{"compound": "orthorhombic Fe3GeN", "space_group": "Cmcm, #63", "method": "r²SCAN", "formation enthalpy [eV per atom]": 0.01}
{"compound": "monoclinic K2Na3OsO6", "space_group": "C2/m, #12", "method": "HSE", "maximum magnitude of the atomic-sphere moment μ(Os) [μ_B]": 0.42}
{"compound": "MoZnGa2", "space_group": "I4/mmm", "method": "phonons alone in r²SCAN, at 300 K", "electron λ_mfp (300 K, r2SCAN) [nm]": 45.9}
{"compound": "VCr2Pt9", "space_group": "P4/mmm", "method": "r²SCAN", "average partial charge on vanadium by Bader partitioning [e]": 1.43, "average partial charge on chromium by Bader partitioning [e]": 1.18, "average partial charge on platinum by Bader partitioning [e]": -0.42}
{"compound": "Pnnm CaCl2(110) on C2/c Ta2O5(100)", "method": "r²SCAN+rVV10", "work of separation (WoS) [J/m²]": 0.623, "shortest interatomic distance across the interface [Å]": 2.31, "interface dipole [eV]": 1.29}
{"compound": "MnAuZn2", "space_group": "I4/mmm", "method": "r²SCAN", "(ρλ)_max (worst transport axis) [×10⁻¹⁶ Ω m²]": 11.5, "spin polarization of the current [%]": 65}
{"compound": "monoclinic calcium dicarbide", "space_group": "C2/m, #12", "method": "r²SCAN", "theoretical energy gap [eV]": 0.80}
{"compound": "KV2(P2O7)2", "space_group": "P-1", "method": "r²SCAN+U", "minimum phosphorus–oxygen bond distance d_min [Å]": 1.50, "minimum vanadium–oxygen bond distance d_min [Å]": 1.89, "minimum potassium–oxygen bond distance d_min [Å]": 2.78}
{"compound": "CuTe(001)/Cu(111) junction, fit 4", "method": "r²SCAN+rVV10", "work of separation (WoS) [J/m²]": 1.07, "shortest interatomic distance across the interface [Å]": 2.57, "contact potential across the interface [eV]": -0.251}
{"compound": "F-43m GaSb(110) on Pnma MoO3(100), fit 2", "method": "r²SCAN+rVV10 with HSE06 band edges", "valence band offset E_v(GaSb) − E_v(MoO3) [eV]": 2.56, "conduction band offset E_c(GaSb) − E_c(MoO3) [eV]": -0.0266}
{"compound": "monoclinic CaMn5I12", "space_group": "C2/m, #12", "method": "r²SCAN+U+rVV10", "μ_0M [T]": 0.093}
{"compound": "tetragonal zirconium(IV) oxide", "system": "O-site P", "method": "r²SCAN with HSE06 band edges", "remark": "further charges may be stable", "charge-state transition level (1+/1-) referenced to the VBM [eV]": 3.66, "charge-state transition level (1+/1-) under the CBM [eV]": 2.05}
{"compound": "monoclinic BaGeS2", "space_group": "P21/c, #14", "system": "evaluated at temperature T = 300 K", "method": "r²SCAN+rVV10", "cutoff frequency for 50% of the phonon heat transport [cm-1]": 42, "cutoff frequency for 90% of the phonon heat transport [cm-1]": 132}
{"compound": "SrPd2ZnAl", "space_group": "I-4m2", "method": "LDA", "density of states N(E) averaged over approximately E_F ± 0.2 eV [states/eV per atom]": 0.419}
{"compound": "rhombohedral BaAu9Sb2", "space_group": "R-3m, #166", "method": "r²SCAN", "avg. Im ε_inter for λ from 800 to 2500 nm": 42}
{"compound": "cubic Co5FeS8", "space_group": "F-43m, #216", "method": "r²SCAN+U and HSE06", "centre of the most intense infrared absorption band [cm-1]": 399, "integrated molar absorption coefficient of the strongest IR band [km/mol]": 555, "summed IR intensity ΣI_IR [km/mol]": 1564, "wavenumber of the highest-lying longitudinal polar phonon [cm-1]": 405}
{"compound": "triclinic Co2Ni5Pt3Cu6", "space_group": "P1, #1", "method": "GGA-PBEsol", "net magnetization [μB per atom]": 0.40}
{"compound": "orthorhombic Sr2OI2", "space_group": "Ibam, #72", "method": "r²SCAN", "formation enthalpy [eV per atom]": -2.40}
{"compound": "film of hexagonal BN(0001) on MoSe2(0001), fit 2", "method": "r²SCAN+rVV10 with HSE06 band edges", "valence band offset E_v(BN) − E_v(MoSe2) [eV]": -1.56, "conduction band offset E_c(BN) − E_c(MoSe2) [eV]": 2.56}
{"compound": "orthorhombic Hf4CN (110) surface", "space_group": "Imma, #74", "method": "r²SCAN", "specific surface energy [J/m²]": 1.84}
{"compound": "hexagonal Sr4OI6", "space_group": "P63mc, #186", "method": "r²SCAN and r²SCAN+rVV10", "largest component of the Pockels tensor [pm/V]": 0.85, "largest product of the cubed refractive index and the Pockels coefficient [pm/V]": 6.59, "largest electro-optic n³r normalised to the permittivity along the field [pm/V]": 0.71}
{"compound": "alpha-quartz silicon(IV) oxide", "system": "complex of Si-site B and Si-site Mg", "method": "HSE", "remark": "B_Si–Mg_Si(-3) may not be converged", "spin magnetic moment in the -3 charge state [μ_B]": 0}
{"compound": "P-4m2 CdZnTe2(001) [zincblende (100)] on P4/nmm AgLaOS(001)", "method": "r²SCAN+rVV10", "shortest interatomic distance across the interface [Å]": 2.23}
{"compound": "orthorhombic MnFe3O5", "space_group": "Cmcm, #63", "method": "r²SCAN+U", "square root of the per-axis mean-square displacement (MSD) of Mn at 298 K [Å]": 0.089, "square root of the per-axis mean-square displacement (MSD) of Fe at 298 K [Å]": 0.070, "square root of the per-axis mean-square displacement (MSD) of O at 298 K [Å]": 0.076}
{"compound": "tetragonal ScTi4Tl5", "space_group": "P4/mmm, #123", "method": "GGA-PBEsol", "formation enthalpy [eV per atom]": -0.03}
{"compound": "hexagonal InHf3N2", "space_group": "P63/mmc, #194", "method": "r²SCAN", "main component V_zz of the EFG tensor at In [×10²¹ V/m²]": -21.1, "In quadrupolar asymmetry parameter η_Q": 0.00, "abs(C_Q) for In [MHz]": 393, "frequency of the uppermost In NQR line [MHz]": 65.5, "main component V_zz of the EFG tensor at N [×10²¹ V/m²]": -0.32, "N quadrupolar asymmetry parameter η_Q": 0.00}
{"compound": "monoclinic Pd7Sb3", "space_group": "C2/m, #12", "method": "r²SCAN", "4d-projected electron count per Pd site in the occupied bands": 9.4, "centroid of the occupied Pd 4d PDOS (E_F = 0) [eV]": -3.13, "5s-projected electron count per Sb site in the occupied bands": 1.6, "centroid of the occupied Sb 5s PDOS (E_F = 0) [eV]": -10.29, "5p-projected electron count per Sb site in the occupied bands": 3.2, "centroid of the occupied Sb 5p PDOS (E_F = 0) [eV]": -4.58}
{"compound": "tetragonal Rb3PaSe8", "space_group": "I-42m, #121", "method": "r²SCAN+rVV10", "convex hull distance ΔE_hull [meV/atom]": 0.0, "E_coh [eV per atom]": 3.68, "theoretical density [g/cm3]": 4.70, "ΔH_f (incl. SOC) [eV per atom]": -1.102}
{"compound": "TiAs2O7", "space_group": "C2/c", "system": "Ti vacancy", "method": "r²SCAN with HSE06 band edges", "remark": "further charges may be stable", "charge-state transition level (4+/2+) referenced to the VBM [eV]": 1.29, "charge-state transition level (4+/2+) under the CBM [eV]": 3.29, "charge-state transition level (2+/0) referenced to the VBM [eV]": 1.93, "charge-state transition level (2+/0) under the CBM [eV]": 2.65, "charge-state transition level (0/2-) referenced to the VBM [eV]": 2.42, "charge-state transition level (0/2-) under the CBM [eV]": 2.17}
{"compound": "monoclinic zinc bisulfate", "space_group": "P21/c, #14", "system": "holes", "method": "r²SCAN+SOC", "max. power factor/τ (T = 300 K) [×10¹⁰ W/(m K² s)]": 6.7, "max. power factor/τ (T = 600 K) [×10¹⁰ W/(m K² s)]": 13, "max. power factor/τ (T = 900 K) [×10¹⁰ W/(m K² s)]": 15}
{"compound": "orthorhombic cobalt(II) tellurite", "space_group": "Pnma, #62", "method": "HSE", "high-frequency dielectric constant": 4.84, "index of refraction (n)": 2.20, "double refraction": 0.154, "sub-bandgap reflectance": 0.140, "electronic polarizability [Å³ per formula unit]": 8.14}
{"compound": "tetragonal SrCu2Se4", "space_group": "I41/a, #88", "method": "MACE-MPA-0 (machine-learned potential)", "elastic stiffness constant C44 [GPa]": 10.49, "Poisson's ratio (Voigt–Reuss–Hill average)": 0.368, "longitudinal sound velocity v_l (polycrystalline) [km/s]": 3.453, "transverse wave speed c_T in a polycrystalline solid [km/s]": 1.579, "Debye temperature from elastic wave velocities [K]": 181.1}